## N3 Ta1 Th1(010) surface (space group Pmn2<sub>1</sub>)
PBEsol results
specific surface energy: 1.48 J m⁻²

## Cr1 Ti2 Zn1(110) surface (space group P4/mmm), 10.8 Å film
PBEsol results
specific surface energy: 2.29 J m⁻²

## Co1 In1 Pd1 Sc1(112) surface (space group P4/nmm)
r2SCAN results
specific surface energy: 1.51 J m⁻²

## N2 Nb1 Zr1(10-14) surface (space group R-3m)
r2SCAN results
specific surface energy: 1.38 J m⁻²

## Al1 C2 N1 Si2(21-30) surface (space group P6<sub>3</sub>mc)
r2SCAN results
specific surface energy: 2.76 J m⁻²

## Ag1 Ca1 Sr1(100) surface (space group I4mm), 3.8 Å film
LDA results
specific surface energy: 0.92 J m⁻²

## Ir1 O6 Sr3(010) surface (space group P2<sub>1</sub>/c), outermost layer O, subsurface O and SrO
r2SCAN results
specific surface energy: 1.18 J m⁻²

## F6 Hg2 O1 Si1(110) surface (space group Fd-3m)
r2SCAN results
remark: may be polar
specific surface energy: 0.99 J m⁻²